First-principles data

Calculations on the (100) surface of BaPt$_2$GeBi (P2$_1$/m) (14.3 Å thick) with r2SCAN yield a calculated band gap of 0.00 eV.
With r2SCAN, we obtain for MnFe$_6$Co$_2$ (C2/m) a calculated band gap of 0.00 eV.